First-principles data

crystal & space group & case & theory & result \\
\hline
Ca$_2$SSe & P4/mmm & - & r2SCAN0 & calculated band gap E$_g$ 4.19 eV \\
Na$_2$SrMgBi$_2$ & Pmc2$_1$ & at T = 300 K & r2SCAN+rVV10 & 3rd-order/2nd-order force ratio in percent for thermal displacements with classical statistics 22; four-phonon scattering as a percentage of all scattering of heat-carrying phonons 12; percentage contribution of tunneling to thermal conductivity 9 \\